DFT results

compound  space group  case  functional  result
Dy3NiGaS7  P63  at 600 K  DFT (r2SCAN)  phonon thermal conductivity (κ<sub>ph</sub>) 0.96 W m⁻¹ K⁻¹; lattice thermal conductivity κ<sub>l</sub> in the absence of isotopic disorder 0.96 W m⁻¹ K⁻¹; lattice thermal conductivity at a grain size of 100 nm 0.81 W m⁻¹ K⁻¹; lattice contribution to the thermal diffusivity 0.48 mm²/s; ρc_v 2.00 MJ/(m³ K); anharmonic phonon linewidth as a percentage of phonon frequency (weighted by heat capacity) 4.7
NbSb<sub>3</sub>O<sub>8</sub>  Pc, #7  calculated at 600 K  DFT (r2SCAN)  lattice thermal conductivity κ<sub>L</sub> in the a direction 1.5 W m⁻¹ K⁻¹; b-direction phonon thermal conductivity k<sub>ph</sub> 2.1 W m⁻¹ K⁻¹; c-axis lattice thermal conductivity 1.8 W m⁻¹ K⁻¹
RbHoO2  R-3m  at 300 K  DFT (r2SCAN)  lattice thermal conductivity κ<sub>L</sub> in the a direction 10 W m⁻¹ K⁻¹; b-direction phonon thermal conductivity k<sub>ph</sub> 10 W m⁻¹ K⁻¹; c-axis lattice thermal conductivity 4.7 W m⁻¹ K⁻¹
ZnMnCr<sub>4</sub>Te<sub>8</sub>  F-43m, #216  calculated at 300 K  r²SCAN+rVV10  phonon thermal conductivity (κ<sub>ph</sub>) 8.2 W m⁻¹ K⁻¹; lattice thermal conductivity κ<sub>l</sub> in the absence of isotopic disorder 8.4 W m⁻¹ K⁻¹; lattice thermal conductivity at a grain size of 100 nm 3.6 W m⁻¹ K⁻¹; lattice contribution to the thermal diffusivity 5.5 mm²/s; ρc_v 1.49 MJ/(m³ K); anharmonic phonon linewidth as a percentage of phonon frequency (weighted by heat capacity) 0.91
Ag<sub>2</sub>InGaTe<sub>4</sub>  I-42m, #121  calculated at 300 K  r²SCAN+rVV10  phonon thermal conductivity (κ<sub>ph</sub>) 1.5 W m⁻¹ K⁻¹; lattice thermal conductivity κ<sub>l</sub> in the absence of isotopic disorder 1.5 W m⁻¹ K⁻¹; lattice thermal conductivity at a grain size of 100 nm 1.1 W m⁻¹ K⁻¹; lattice contribution to the thermal diffusivity 1.2 mm²/s; ρc_v 1.27 MJ/(m³ K); anharmonic phonon linewidth as a percentage of phonon frequency (weighted by heat capacity) 4.5
Sr<sub>2</sub>FeCrAsO<sub>3</sub>  P4/nmm, #129  calculated at 600 K  DFT (r2SCAN)  lattice thermal conductivity κ<sub>L</sub> in the a direction 3.5 W m⁻¹ K⁻¹; b-direction phonon thermal conductivity k<sub>ph</sub> 3.5 W m⁻¹ K⁻¹; c-axis lattice thermal conductivity 1.7 W m⁻¹ K⁻¹
BaSr<sub>2</sub>CrO<sub>5</sub>  I4/mcm, #140  calculated at 300 K  r²SCAN+U  phonon thermal conductivity (κ<sub>ph</sub>) 1.7 W m⁻¹ K⁻¹; lattice thermal conductivity κ<sub>l</sub> in the absence of isotopic disorder 1.7 W m⁻¹ K⁻¹; lattice thermal conductivity at a grain size of 100 nm 1.6 W m⁻¹ K⁻¹; lattice contribution to the thermal diffusivity 0.78 mm²/s; ρc_v 2.25 MJ/(m³ K); anharmonic phonon linewidth as a percentage of phonon frequency (weighted by heat capacity) 4.5
molybdenum sesquioxide  R-3c, #167  calculated at 600 K  r²SCAN+U  phonon thermal conductivity (κ<sub>ph</sub>) 13 W m⁻¹ K⁻¹; lattice thermal conductivity κ<sub>l</sub> in the absence of isotopic disorder 13 W m⁻¹ K⁻¹; lattice thermal conductivity at a grain size of 100 nm 8.4 W m⁻¹ K⁻¹; lattice contribution to the thermal diffusivity 4.1 mm²/s; ρc_v 3.20 MJ/(m³ K); anharmonic phonon linewidth as a percentage of phonon frequency (weighted by heat capacity) 1.9
Sr<sub>4</sub>FeRuO<sub>8</sub>  Cmmm, #65  calculated at 300 K  r²SCAN+U  phonon thermal conductivity (κ<sub>ph</sub>) 4.1 W m⁻¹ K⁻¹; lattice thermal conductivity κ<sub>l</sub> in the absence of isotopic disorder 4.1 W m⁻¹ K⁻¹; lattice thermal conductivity at a grain size of 100 nm 3.0 W m⁻¹ K⁻¹; lattice contribution to the thermal diffusivity 1.6 mm²/s; ρc_v 2.50 MJ/(m³ K); anharmonic phonon linewidth as a percentage of phonon frequency (weighted by heat capacity) 3.4
Cu2NiGeO4  P2/m  at 300 K  r²SCAN+U  phonon thermal conductivity (κ<sub>ph</sub>) 28 W m⁻¹ K⁻¹; lattice thermal conductivity κ<sub>l</sub> in the absence of isotopic disorder 28 W m⁻¹ K⁻¹; lattice thermal conductivity at a grain size of 100 nm 12 W m⁻¹ K⁻¹; lattice contribution to the thermal diffusivity 9.5 mm²/s; ρc_v 2.92 MJ/(m³ K); anharmonic phonon linewidth as a percentage of phonon frequency (weighted by heat capacity) 1.2
Mg4CdS5  I-4m2  at 600 K  DFT (r2SCAN)  lattice thermal conductivity κ<sub>L</sub> in the a direction 6.7 W m⁻¹ K⁻¹; b-direction phonon thermal conductivity k<sub>ph</sub> 6.7 W m⁻¹ K⁻¹; c-axis lattice thermal conductivity 2.8 W m⁻¹ K⁻¹
scandium orthotantalate  Pnc2, #30  calculated at 600 K  DFT (r2SCAN)  lattice thermal conductivity κ<sub>L</sub> in the a direction 4.7 W m⁻¹ K⁻¹; b-direction phonon thermal conductivity k<sub>ph</sub> 5.0 W m⁻¹ K⁻¹; c-axis lattice thermal conductivity 4.2 W m⁻¹ K⁻¹
CuPt-ordered In<sub>0.5</sub>Ga<sub>0.5</sub>P  -  calculated at 600 K  DFT (r2SCAN)  phonon thermal conductivity (κ<sub>ph</sub>) 18 W m⁻¹ K⁻¹; lattice thermal conductivity κ<sub>l</sub> in the absence of isotopic disorder 18 W m⁻¹ K⁻¹; lattice thermal conductivity at a grain size of 100 nm 8.2 W m⁻¹ K⁻¹; lattice contribution to the thermal diffusivity 10 mm²/s; ρc_v 1.75 MJ/(m³ K); anharmonic phonon linewidth as a percentage of phonon frequency (weighted by heat capacity) 1.2
tungsten telluride  Pmn2<sub>1</sub>, #31  calculated at 300 K  r²SCAN+rVV10  phonon thermal conductivity (κ<sub>ph</sub>) 9.3 W m⁻¹ K⁻¹; lattice thermal conductivity κ<sub>l</sub> in the absence of isotopic disorder 9.5 W m⁻¹ K⁻¹; lattice thermal conductivity at a grain size of 100 nm 5.0 W m⁻¹ K⁻¹; lattice contribution to the thermal diffusivity 6.1 mm²/s; ρc_v 1.51 MJ/(m³ K); anharmonic phonon linewidth as a percentage of phonon frequency (weighted by heat capacity) 0.64
ZrSnSeS<sub>3</sub>  Pmn2<sub>1</sub>, #31  calculated at 300 K  r²SCAN+rVV10  lattice thermal conductivity κ<sub>L</sub> in the a direction 4.6 W m⁻¹ K⁻¹; b-direction phonon thermal conductivity k<sub>ph</sub> 3.1 W m⁻¹ K⁻¹; c-axis lattice thermal conductivity 0.88 W m⁻¹ K⁻¹
calcium pyrotantalate  Fd-3m, #227  calculated at 300 K  DFT (r2SCAN)  phonon thermal conductivity (κ<sub>ph</sub>) 3.4 W m⁻¹ K⁻¹; lattice thermal conductivity κ<sub>l</sub> in the absence of isotopic disorder 3.4 W m⁻¹ K⁻¹; lattice thermal conductivity at a grain size of 100 nm 2.8 W m⁻¹ K⁻¹; lattice contribution to the thermal diffusivity 1.3 mm²/s; ρc_v 2.52 MJ/(m³ K); anharmonic phonon linewidth as a percentage of phonon frequency (weighted by heat capacity) 3.7